Compound  Space group  System  Theory  Remark  Result
monoclinic TaMnCa₂O₆  P2₁/m, #11  -  r²SCAN  -  average volume per atom 11.8 Å^3/atom
orthorhombic calcium silicon nitride  Cmce, #64  -  r²SCAN  -  energy separation between the two highest valence bands 0.20 eV
TaRu6Al5  Cmmm  -  r²SCAN  -  bulk modulus B 232 GPa
double perovskite IrPr₂NaO₆  -  -  HSE  4f moments left out  max abs(m) in Ir atomic spheres 0.91 μB; max abs(m) in O atomic spheres 0.17 μB
rhombohedral InV₂C  R3̄m, #166  -  r²SCAN  -  magnetic moment per atom 0.00 μB/atom
monoclinic Hg₃SbI₃  Pm, #6  -  r2SCAN+rVV10  -  magnetic moment per atom 0.00 μB/atom
amorphous hafnium-silicon-nitrogen-oxygen (18.2 at.% Hf, 18.2 at.% Si, 18.2 at.% N and 45.5 at.% O)  -  point defect Cuᵢ, site average  HSE  this method failed its lab check in oxides; a learned potential made the glass  E(-1/+1) - E_VBM 3.27 eV; E_CBM - E(-1/+1) 1.12 eV
Sc2Ga3  Immm  +0.5% biaxial strain in the (100) plane  r²SCAN  -  DOS near EF (about ±0.2 eV) 0.652 states/eV per atom; ΔE vs. the undeformed cell 0.333 meV/atom; half-trace of the in-plane stress tensor (compression negative) 0.853 GPa